DFT results

When yttrium silver bismuth sulfide (YAgBi2S5) in Cmc2_1 is calculated with r2SCAN shifted to the HSE06 gap + spin-orbit coupling, the long-wavelength refractive index is 3.00, the ion-clamped dielectric constant is 9.02, the index of refraction n for 589 nm light is 3.52, the optical anisotropy Δn in the long-wavelength limit is 0.182, the optical birefringence at 589 nm is 0.157 and the direct absorption onset at α = 1 μm⁻¹ is 1.55 eV. When the Hf-Ti-Ta-Nb compound Hf2Ti4TaNb2 in P-1 is calculated with r²SCAN, the interband contribution to ε_2 at 0.5 eV is 82, the interband contribution to ε_2 at 0.75 eV is 56, the interband contribution to ε_2 at 1 eV is 43, the interband contribution to ε_2 at 1.25 eV is 38, the interband contribution to ε_2 at 1.5 eV is 36 and the interband contribution to ε_2 at 2 eV is 30. We ran GGA-PBEsol on BaPdCuSi in R3m and found that its V/N is 21 Å3/atom. We ran HSEsol on cadmium tin selenide (CdSnSe2) in P4/mmm and found that its lowest ω_opt(Γ) (< 0 if imaginary) is 38.69 cm-1. We ran r²SCAN on strontium copper silver germanide (SrCuAgGe2) in I-4m2 and found that its Cu quadrupolar coupling constant C_Q (absolute value) is 0.602 MHz, its highest zero-field quadrupole resonance frequency of the Cu nuclei is 0.301 MHz, its EFG V_zz (Ag) is -0.26 ×10²¹ V/m², its Ag quadrupolar asymmetry parameter η_Q is 0.00, its EFG V_zz (Ge) is 4.85 ×10²¹ V/m² and its Ge quadrupolar asymmetry parameter η_Q is 0.16. When a film of fcc Au (111) on vacancy-ordered double perovskite Cs2ZrCl6 (111) is calculated with r2SCAN+rVV10 (remark: this method failed a lab check: work of separation), the ideal work of separation is 0.373 J m-2. When MgRa2TeO6 in Fm-3m is calculated with r²SCAN, the mean Bader atomic volume of radium is 23.7 Å3, the mean Bader atomic volume of magnesium is 5.1 Å3, the mean Bader atomic volume of tellurium is 8.5 Å3 and the mean Bader atomic volume of oxygen is 13.5 Å3. We ran r2SCAN+rVV10 with HSE06 band edges on the orthorhombic CaTiO3 (001)/cubic ZnSe (110) heterojunction and found that its VBM of CaTiO3 relative to ZnSe is -2.59 eV and its CBM of CaTiO3 relative to ZnSe is -1.00 eV.